Calculated properties

## CuPtTe4 in P2/m
r2SCAN+rVV10 results
C44: 39.0 GPa
C55: 26.1 GPa
C66: 33.7 GPa
C15: -1.2 GPa
C25: 11.6 GPa
C35: -18.4 GPa

## stringhamite (CaCuSiO4·H2O)
r2SCAN results
C46: -0.9 GPa

## Sr3Zn2Ge2 in C2/m
r2SCAN results
C11: 62.8 GPa
C12: 23.0 GPa
C13: 30.0 GPa
C22: 77.7 GPa
C23: 25.8 GPa
C33: 64.9 GPa

## CdSiAsP in I212121
r2SCAN results
C44: 52.7 GPa
C55: 51.6 GPa
C66: 48.4 GPa